Calculated properties

compound & space group & theory & remark & result \\
\hline
La3YPo4 & Pm-3m & PET-MAD-S 1.6 (machine-learned potential) & - & volume of the unit cell 279.1 Å³; number of atoms in the cell 8 \\
Cu$_{3}$Ba$_{2}$O$_{4}$Cl$_{2}$ & I4/mmm & revPBE & - & volume of the unit cell (Z = 2) 462.7 Å³; volume per atom 21.03 Å³ \\
Pd$_{2}$CaSi$_{2}$ & I4/mmm & DFT-PBE & - & volume of the unit cell (Z = 2) 178.7 Å³; volume per atom 17.87 Å³ \\
NbLaSe$_{4}$ & P$\bar{4}$m2 & DFT-PBEsol & - & volume of the unit cell (6 atoms) 149.8 Å³ \\
Ti2Zr2GeSi & P4mm & DFT-r2SCAN & - & volume of the unit cell 109.1 Å³; number of formula units Z 1 \\
wurtzite BeO & - & r2SCAN0 & - & volume of the unit cell 26.92 Å³; number of formula units Z 2 \\
IrRhFe$_{6}$ & P4/mmm & DFT-r2SCAN & - & volume of the unit cell (8 atoms) 101.5 Å³ \\
HfNbO4 & P-4m2 & DFT-PBEsol & - & volume of the unit cell 63.45 Å³; number of atoms in the cell 6 \\
SnCuNi$_{2}$ & Pmmm & DFT-PBEsol & - & volume of the unit cell 205.3 Å³; number of formula units Z 4 \\
V$_{4}$Ba$_{2}$Te$_{3}$O$_{18}$ & C2/c & DFT-r2SCAN & - & volume of the unit cell 1652 Å³; number of formula units Z 4 \\
AlGaSe$_{2}$ & I4/mcm & MACE-MPA-0 (machine-learned potential) & - & volume of the unit cell 385.6 Å³; number of formula units Z 4 \\
Cd2ScPd2 & C2/m & DFT (LDA) & - & volume of the unit cell (Z = 2) 168.1 Å³ \\
MgNbOsAl & F-43m & DFT (LDA) & - & volume of the unit cell 240.0 Å³; number of atoms in the cell 16; volume per atom 15.00 Å³ \\
GaRu$_{2}$Hf & P4/mmm & DFT-r2SCAN & - & volume of the unit cell (Z = 1) 60.35 Å³ \\
Ti2NbCo4Ag & P2/m & DFT-r2SCAN & doubtful & volume of the unit cell 216.6 Å³; number of atoms in the cell 16 \\
Ni$_{5}$SbSe$_{2}$ & I4/mmm & r2SCAN+rVV10 & - & volume of the unit cell 243.7 Å³; number of formula units Z 2; volume per atom 15.23 Å³ \\
antiperovskite Mn3PdN & Pm-3m & DFT-r2SCAN & - & volume of the unit cell 63.00 Å³; number of atoms in the cell 5 \\
wurtzite AlAs & P63mc & PET-OMAD-S (machine-learned potential) & - & volume of the unit cell (4 atoms) 91.57 Å³ \\
Rh$_{3}$Ni$_{2}$Y & Cmmm & SevenNet-l3i5 (machine-learned potential) & - & volume of the unit cell 192.4 Å³; number of atoms in the cell 12; volume per atom 16.04 Å³ \\
HgPdBa$_{2}$ & Amm2 & DFT-PBE & - & volume of the unit cell 284.4 Å³; number of formula units Z 2 \\
TiMnGa & P-62m & DFT-r2SCAN & - & volume of the unit cell 138.1 Å³; number of formula units Z 3; volume per atom 15.34 Å³ \\
Cs$_{2}$SiH$_{6}$ & Fm$\bar{3}$m & GAM & - & volume of the unit cell (36 atoms) 658.1 Å³; volume per atom 18.28 Å³ \\
CrTiLi$_{2}$S$_{4}$ & P2/m & MACE-MPA-0 (machine-learned potential) & - & volume of the unit cell 129.9 Å³; number of atoms in the cell 8 \\
GaSnNi$_{4}$Ti$_{2}$ & P4/mmm & DFT-r2SCAN & - & volume of the unit cell (8 atoms) 107.5 Å³ \\
CaMgCuS3 & P-6 & PET-MAD-S 1.6 (machine-learned potential) & - & volume of the unit cell 124.1 Å³; number of formula units Z 1; volume per atom 20.69 Å³ \\
ScLaO$_{2}$ & C2/m & DFT-PBEsol & - & volume of the unit cell 152.2 Å³; number of formula units Z 2 \\
CdBe4Te5 & I-4m2 & DFT-r2SCAN & - & volume of the unit cell (20 atoms) 499.4 Å³ \\
In$_{3}$SrNaP$_{4}$ & P$\bar{4}$3m & MACE-MPA-0+D3(BJ) (machine-learned potential) & - & volume of the unit cell (9 atoms) 246.6 Å³; volume per atom 27.40 Å³ \\
NbTa & Pm$\bar{3}$m & DFT-PBEsol & - & volume of the unit cell 35.16 Å³; number of atoms in the cell 2 \\
GeMn$_{3}$NiO$_{7}$ & P6$_{3}$ & PBE+U & - & volume of the unit cell 272.2 Å³; number of atoms in the cell 24 \\
SnMg$_{2}$SiN$_{4}$ & Pm & PET-OMAD-S+D3(BJ) (machine-learned potential) & - & volume of the unit cell 96.45 Å³; number of formula units Z 1 \\
Hg(NO3)I & Pnma & r2SCAN+D4 & - & volume of the unit cell (24 atoms) 491.0 Å³; volume per atom 20.46 Å³ \\